{"formula": "monoclinic Sr2In3Ge2", "sg": "C2/m", "xc": "r²SCAN", "plasma energy ħω_p [eV]": 4.14, "vF,rms [×10⁵ m/s]": 6.53, "bulk resistivity × electron mean free path [×10⁻¹⁶ Ω m²]": 20.2, "lowest free-carrier plasma energy [eV]": 3.70, "largest principal plasma frequency [eV]": 4.38, "ρλ product along the best axis [×10⁻¹⁶ Ω m²]": 18.0}